First-principles data

Task: estimate the r²SCAN+rVV10 result for CsI6Li2Y (P1, triclinic).
Answer: Cs 5p orbital occupancy per atom 6.0, occupied Cs 5p band center relative to the valence band maximum -7.25 eV, Y 4d orbital occupancy per atom 1.8, I 5p orbital occupancy per atom 5.5 and occupied I 5p band center relative to the valence band maximum -1.27 eV